Computed values

* tetragonal RuPt (P4/mmm), under +3.6% shear between [100] and [001]: PBEsol+DMFT electronic heat capacity coefficient γ 7.688 mJ/(mol K²)
* Ni13In9 with 5/13 of the Ni sublattice occupied by Fe and 2/9 of the In sublattice by Pb: r²SCAN (remark: it fails the test of stability) volume change on forming from the elements -12.45 %, heat of formation 0.0506 eV/atom, energy above competing phases 0.2017 eV/atom
* monoclinic Cs2Ce4Cu4S9 (C2/m): r²SCAN energy above hull 35 meV/atom, cohesive energy 4.76 eV/atom, states at Fermi level 0.20 per eV per atom, unenhanced Sommerfeld coefficient 8.9 mJ/(mol K²), density 4.83 g/cm³
* orthorhombic Tl3VO4 (Imm2): r²SCAN isochoric heat capacity (50 K) 83.2 J/(mol K), isochoric heat capacity (100 K) 118.4 J/(mol K), isochoric heat capacity (200 K) 151.2 J/(mol K), isochoric heat capacity (298 K) 168.0 J/(mol K), isochoric heat capacity (600 K) 188.8 J/(mol K), isochoric heat capacity (1000 K) 195.2 J/(mol K)